First-principles data

r²SCAN+rVV10 with HSE06 band edges run on molybdenum ditelluride (P-6m2), antisite Mo on the Te sublattice, 2g site at (0, 0, 0.24) (remark: further charges may be stable) finished: zero-phonon transition energy for hole capture by the q = -1 defect = 0.79 eV, relaxation energy for hole capture in charge state -1 = 0.14 eV, average phonon energy ⟨ħω⟩ for hole trapping at a defect of charge -1 = 18 meV, lower-bound estimate of the Huang–Rhys parameter S for hole trapping in charge state -1 = 8.1, classical activation energy for non-radiative capture of a hole by the defect with charge -1 = 0.73 eV, emission maximum assuming radiative hole capture by a center of charge -1 = 0.65 eV
r²SCAN with HSE06 band edges run on orthorhombic zinc silicon nitride (Pna21), Cr atom occupying a Zn lattice site (remark: further charges may be stable) finished: zero-phonon transition energy for hole capture by the q = 0 defect = 2.57 eV, relaxation energy for hole capture in charge state 0 = 0.61 eV, average phonon energy ⟨ħω⟩ for hole trapping at a defect of charge 0 = 76 meV, lower-bound estimate of the Huang–Rhys parameter S for hole trapping in charge state 0 = 8.0, classical activation energy for non-radiative capture of a hole by the defect with charge 0 = 1.57 eV, emission maximum assuming radiative hole capture by a center of charge 0 = 1.96 eV
r²SCAN with HSE06 band edges run on PtZnLa2O6 (P21/c), Fe atom occupying a Zn lattice site (remark: further charges may be stable) finished: zero-phonon transition energy for hole capture by the q = 0 defect = 2.15 eV, relaxation energy for hole capture in charge state 0 = 0.38 eV, average phonon energy ⟨ħω⟩ for hole trapping at a defect of charge 0 = 54 meV, lower-bound estimate of the Huang–Rhys parameter S for hole trapping in charge state 0 = 7.0, classical activation energy for non-radiative capture of a hole by the defect with charge 0 = 2.07 eV, emission maximum assuming radiative hole capture by a center of charge 0 = 1.77 eV
r²SCAN with HSE06 band edges run on olivine-type SnMg2S4, antisite Mg on the Sn sublattice (remark: further charges may be stable) finished: zero-phonon transition energy for electron capture by the q = +2 defect = 1.85 eV, classical NMP barrier (e⁻ capture, initial charge state +2) = 0.03 eV
r²SCAN with HSE06 band edges run on 2H-CuYO2 (P63/mmc), F atom occupying an O lattice site finished: zero-phonon transition energy for hole capture by the q = 0 defect = 2.52 eV, relaxation energy for hole capture in charge state 0 = 0.96 eV, average phonon energy ⟨ħω⟩ for hole trapping at a defect of charge 0 = 42 meV, classical activation energy for non-radiative capture of a hole by the defect with charge 0 = 0.63 eV, emission maximum assuming radiative hole capture by a center of charge 0 = 1.55 eV, full width at half maximum of the emission band at 300 K for hole capture at charge 0 = 0.58 eV
r²SCAN with HSE06 band edges run on CdAsP (I212121), Ge on P's site finished: zero-phonon transition energy for electron capture by the q = 0 defect = 0.99 eV, E_rel (e⁻ capture at q = 0) = 0.18 eV, mean energy of the phonons coupled to electron capture by a center of charge 0 = 18 meV, vertical emission energy for radiative electron capture by the 0 state = 0.81 eV
HSE06 hybrid DFT run on 2H-tungsten diselenide, B atom occupying a Se lattice site finished: zero-phonon transition energy for electron capture by the q = 0 defect = 1.27 eV, E_rel (e⁻ capture at q = 0) = 0.09 eV, mean energy of the phonons coupled to electron capture by a center of charge 0 = 49 meV, lower-bound Huang-Rhys factor for capture of an electron by the defect with charge 0 = 1.9, classical NMP barrier (e⁻ capture, initial charge state 0) = 3.73 eV, vertical emission energy for radiative electron capture by the 0 state = 1.18 eV
r²SCAN with HSE06 band edges run on InBa2SbO6 (Fm-3m), Si atom occupying a Sb lattice site (remark: further charges may be stable) finished: zero-phonon transition energy for electron capture by the q = 0 defect = 1.27 eV, E_rel (e⁻ capture at q = 0) = 1.03 eV, mean energy of the phonons coupled to electron capture by a center of charge 0 = 57 meV, lower-bound Huang-Rhys factor for capture of an electron by the defect with charge 0 = 18.1, classical NMP barrier (e⁻ capture, initial charge state 0) = 0.01 eV
r²SCAN with HSE06 band edges run on BaCuSeF (P4/nmm), Pm on Cu's site finished: zero-phonon transition energy for hole capture by the q = +1 defect = 1.53 eV, relaxation energy for hole capture in charge state +1 = 0.35 eV, average phonon energy ⟨ħω⟩ for hole trapping at a defect of charge +1 = 18 meV, lower-bound estimate of the Huang–Rhys parameter S for hole trapping in charge state +1 = 19.6, classical activation energy for non-radiative capture of a hole by the defect with charge +1 = 0.97 eV, emission maximum assuming radiative hole capture by a center of charge +1 = 1.17 eV
r²SCAN with HSE06 band edges run on MoAl2O6 (P42/mnm), H at an interstitial site (remark: further charges may be stable) finished: zero-phonon transition energy for hole capture by the q = 0 defect = 1.75 eV, relaxation energy for hole capture in charge state 0 = 0.85 eV, average phonon energy ⟨ħω⟩ for hole trapping at a defect of charge 0 = 80 meV, lower-bound estimate of the Huang–Rhys parameter S for hole trapping in charge state 0 = 10.7, classical activation energy for non-radiative capture of a hole by the defect with charge 0 = 0.24 eV, emission maximum assuming radiative hole capture by a center of charge 0 = 0.90 eV
r²SCAN with HSE06 band edges run on A-lanthanum(III) oxide, Pd atom occupying a La lattice site (remark: further charges may be stable) finished: zero-phonon transition energy for hole capture by the q = -3 defect = 3.12 eV, relaxation energy for hole capture in charge state -3 = 1.05 eV, average phonon energy ⟨ħω⟩ for hole trapping at a defect of charge -3 = 37 meV, lower-bound estimate of the Huang–Rhys parameter S for hole trapping in charge state -3 = 28.2, classical activation energy for non-radiative capture of a hole by the defect with charge -3 = 1.01 eV, emission maximum assuming radiative hole capture by a center of charge -3 = 2.07 eV
r²SCAN with HSE06 band edges run on barium metasilicate (P212121), K atom occupying a Ba lattice site (remark: further charges may be stable) finished: zero-phonon transition energy for electron capture by the q = 0 defect = 4.93 eV, E_rel (e⁻ capture at q = 0) = 1.40 eV, mean energy of the phonons coupled to electron capture by a center of charge 0 = 63 meV, lower-bound Huang-Rhys factor for capture of an electron by the defect with charge 0 = 22.2, classical NMP barrier (e⁻ capture, initial charge state 0) = 2.22 eV, vertical emission energy for radiative electron capture by the 0 state = 3.53 eV
r²SCAN with HSE06 band edges run on ScGeSbO6 (P42nm), antisite Ge on the Sb sublattice (remark: further charges may be stable) finished: zero-phonon transition energy for electron capture by the q = 0 defect = 2.82 eV, E_rel (e⁻ capture at q = 0) = 1.20 eV, mean energy of the phonons coupled to electron capture by a center of charge 0 = 60 meV, lower-bound Huang-Rhys factor for capture of an electron by the defect with charge 0 = 20.1, classical NMP barrier (e⁻ capture, initial charge state 0) = 0.54 eV, vertical emission energy for radiative electron capture by the 0 state = 1.62 eV
r²SCAN with HSE06 band edges run on Mo4BiCs5O16 (C2/c), antisite Mo on the Bi sublattice finished: zero-phonon transition energy for hole capture by the q = 0 defect = 2.73 eV, relaxation energy for hole capture in charge state 0 = 0.75 eV, average phonon energy ⟨ħω⟩ for hole trapping at a defect of charge 0 = 85 meV, lower-bound estimate of the Huang–Rhys parameter S for hole trapping in charge state 0 = 8.9, emission maximum assuming radiative hole capture by a center of charge 0 = 1.97 eV
r²SCAN with HSE06 band edges run on BaBPO5 (P3221), interstitial B finished: zero-phonon transition energy for electron capture by the q = +3 defect = 3.80 eV, E_rel (e⁻ capture at q = +3) = 2.94 eV, mean energy of the phonons coupled to electron capture by a center of charge +3 = 27 meV, lower-bound Huang-Rhys factor for capture of an electron by the defect with charge +3 = 110.6, classical NMP barrier (e⁻ capture, initial charge state +3) = 0.06 eV
DD-RSH-CAM run on cubic indium sesquioxide, Cl at an interstitial site (remark: further charges may be stable) finished: zero-phonon transition energy for hole capture by the q = -1 defect = 2.60 eV, relaxation energy for hole capture in charge state -1 = 1.25 eV, average phonon energy ⟨ħω⟩ for hole trapping at a defect of charge -1 = 42 meV, lower-bound estimate of the Huang–Rhys parameter S for hole trapping in charge state -1 = 30.2, classical activation energy for non-radiative capture of a hole by the defect with charge -1 = 0.36 eV, emission maximum assuming radiative hole capture by a center of charge -1 = 1.35 eV